Computed values

| Formula | Space group | Functional | Result |
|---|---|---|---|
| Ni₄In₇Sb | R3m | CHGNet 0.3.0 (machine-learned potential) | unit-cell volume (hexagonal axes) 718.8 Å³; number of formula units Z 3 |
| Co₄PtCu | P6̄ | PET-OMat-S (machine-learned potential) | unit cell volume 71.45 Å³; number of formula units Z 1 |
| TiWSi | Pnma | r2SCAN | unit-cell volume (12 atoms) 182.0 Å³; volume per atom 15.17 Å³ |
| TlNiRhCl6 | P-31m | rev-vdW-DF2 | cell volume (18 atoms) 459.6 Å³; volume per atom 25.53 Å³ |
| MnFeAs | P6̄2m | PBE | conventional cell volume 118.0 Å³; number of atoms in the cell 9 |
| Cd₂SSe | P1 | PBEsol | volume of the unit cell 211.8 Å³; number of formula units Z 2 |
| Sc₃ZnC | Pm3̄m | r2SCAN | unit cell volume 90.78 Å³; number of formula units Z 1 |
| ZrWO₄ | P2/c | CHGNet 0.3.0 (machine-learned potential) | cell volume V (12 atoms) 173.1 Å³ |
| MgCrO₄ | I4₁/amd | MACE-MPA-0 (machine-learned potential) | unit cell volume (24 atoms) 288.1 Å³; volume per atom 12.00 Å³ |
| ordered CsSnCl₂.₅I₀.₅ | Amm2 | HSE06 | cell volume (20 atoms) 770.4 Å³ |
| Cu₂NbSe₄ | P4̄2m | r2SCAN+rVV10 | volume of the conventional unit cell 167.2 Å³; number of atoms in the cell 7 |
| BaAu₂InSn | I4̄m2 | r2SCAN | volume of the conventional unit cell (10 atoms) 263.0 Å³ |
| K₂PbSe₂ | P3̄m1 | HSE06 | cell volume V (Z = 1) 166.8 Å³; volume per atom 33.35 Å³ |
| Fe₂NbSe₃ | P2₁/m | r2SCAN+rVV10 | volume of the unit cell (12 atoms) 245.6 Å³; volume per atom 20.47 Å³ |
| AlPSe₄ | I4̄ | MACE-MPA-0 (machine-learned potential) | unit cell volume 336.9 Å³; number of atoms in the cell 12 |
| MgZnHg₄Se₄Te₂ | Cm | PBEsol | cell volume 696.5 Å³; number of formula units Z 2 |
| TaAu₄ | I4/mmm | r2SCAN | conventional cell volume (10 atoms) 174.7 Å³ |
| Pd5GaAs | P4/mmm | r2SCAN | unit cell volume (Z = 1) 107.9 Å³ |
| OsO₄ | C2/c | revTPSS | unit cell volume 515.6 Å³; number of atoms in the cell 20 |
| CdHgSe2 | P3m1 | PBE | unit cell volume 121.5 Å³; number of formula units Z 1; volume per atom 30.36 Å³ |
| CuTiTaO₅ | P2₁/c | r2SCAN | unit-cell volume 439.7 Å³; number of formula units Z 4 |
| InAl₃P₂Sb₂ | Cm | HSE06 | cell volume 412.1 Å³; number of formula units Z 2 |
| Y₃Cu₄Ge₄ | Immm | PBEsol | unit cell volume 374.7 Å³; number of atoms in the cell 22 |
| BaPt₄Zn | F4̄3m | PET-OMat-S (machine-learned potential) | unit cell volume (Z = 4) 471.9 Å³ |